When orthorhombic NiPt<sub>3</sub> [Cmmm] is calculated with r2SCAN + spin-orbit coupling, the magnetic hardness parameter κ is 3.29, the upper bound on (BH)_max is 22 kJ/m³ and the magnetization due to electron spin is 0.33 T. When Ca2Ni15Cu2 [R-3m] is calculated with r2SCAN + spin-orbit coupling, the magnetic hardness parameter κ is 2.06, the upper bound on (BH)_max is 36 kJ/m³ and the magnetization due to electron spin is 0.43 T. When orthorhombic Au<sub>3</sub>Mn [Pmmn] is calculated with r2SCAN + spin-orbit coupling, the magnetic hardness parameter κ is 0.85, the upper bound on (BH)_max is 117 kJ/m³ and the magnetization due to electron spin is 0.77 T.